Computed values

We ran r²SCAN+rVV10 on La0.44Ta0.25Si0.21Hf0.1O1.9 glass (remark: a learned potential made the glass) and found that its specific mass is 6.29 g/cc.
When Ge0.1Sb0.17Te0.73 glass is calculated with r²SCAN+rVV10 (remark: a learned potential made the glass), the gravimetric density is 5.731 g/cc, the Young's modulus of elasticity is 22.366 GPa, the average atomic coordination is 2.565, the mean bond distance is 2.812 Å and the ΔEf is 0.045 eV atom⁻¹.
When TiZr3O8 (I-42m) is calculated with r²SCAN, the volumetric mass density is 5.61 g/cc, the signed distance to the hull of all other phases (positive above) is 22 meV per atom and the cohesive energy Ec is 7.32 eV atom⁻¹.
We ran HSE06 on Cd2SiGeN4 (I-4) and found that its volumetric mass density is 6.423 g/cc, its mean NN distance is 1.892 Å, its a-axis length is 4.843 Å, its unit cell dimension c is 8.413 Å, its Ge–neighbour distance averaged over the 4 closest atoms is 1.857 Å and its Si–neighbour distance averaged over the 4 closest atoms is 1.750 Å.
We ran r²SCAN+rVV10 on PbSb2Te (R3m) and found that its volumetric mass density is 7.30 g/cc, its signed distance to the hull of all other phases (positive above) is 76 meV per atom and its cohesive energy Ec is 2.97 eV atom⁻¹.
We ran r²SCAN+rVV10 on W10Ta5Rb4N20 (Amm2) and found that its volumetric mass density is 12.03 g/cc, its signed distance to the hull of all other phases (positive above) is 35 meV per atom, its cohesive energy Ec is 6.57 eV atom⁻¹ and its density of states at the Fermi level is 0.10 per eV per atom.
When MoWScO6 (P-31c) is calculated with r²SCAN+U, the volumetric mass density is 6.66 g/cc.
We ran r²SCAN+U on Tl2CuAuO2 (F222) and found that its volumetric mass density is 9.50 g/cc and its signed distance to the hull of all other phases (positive above) is 90 meV per atom.
We ran r²SCAN on BaSO4 (Pnma) and found that its volumetric mass density is 4.45 g/cc, its signed distance to the hull of all other phases (positive above) is -156 meV per atom and its cohesive energy Ec is 5.15 eV atom⁻¹. Experimentally, it has a density of 4.47 g/cm³ (298 K) and a cohesive energy of 2929 kJ/mol (298.15 K, enthalpy of atomisation at 298 K).
We ran r²SCAN on Hf4KCsSb4ON (P4/mmm) and found that its volumetric mass density is 7.09 g/cc, its signed distance to the hull of all other phases (positive above) is 33 meV per atom, its cohesive energy Ec is 4.94 eV atom⁻¹ and its density of states at the Fermi level is 0.18 per eV per atom.
When AlTa3 (Pm-3n) (spin-restricted) is calculated with r²SCAN, the volumetric mass density is 13.61 g/cc, the cohesive energy Ec is 7.02 eV atom⁻¹ and the density of states at the Fermi level is 1.346 per eV per atom.
We ran r²SCAN+rVV10 on Zn0.65In0.3Ga0.05Ox glass (remark: a learned potential made the glass) and found that its specific mass is 6.04 g/cc.
We ran r²SCAN on Fe12CN2 (P312) and found that its volumetric mass density is 7.31 g/cc, its signed distance to the hull of all other phases (positive above) is 117 meV per atom, its cohesive energy Ec is 4.82 eV atom⁻¹ and its density of states at the Fermi level is 0.75 per eV per atom.
When sodium orthovanadate (Pmn2_1) is calculated with r²SCAN, the volumetric mass density is 2.60 g/cc, the signed distance to the hull of all other phases (positive above) is -82 meV per atom and the cohesive energy Ec is 4.75 eV atom⁻¹. Measurements on Na3VO4 (cubic) find a density of 2.722 g/cm³.
When Sc3Pb (I4/mmm) is calculated with r²SCAN, the volumetric mass density is 6.01 g/cc, the signed distance to the hull of all other phases (positive above) is 52 meV per atom, the cohesive energy Ec is 4.06 eV atom⁻¹ and the density of states at the Fermi level is 0.94 per eV per atom.
When Hf8GeSi7 (Pm) is calculated with r²SCAN, the volumetric mass density is 10.32 g/cc, the signed distance to the hull of all other phases (positive above) is 4 meV per atom, the cohesive energy Ec is 6.30 eV atom⁻¹ and the density of states at the Fermi level is 0.18 per eV per atom.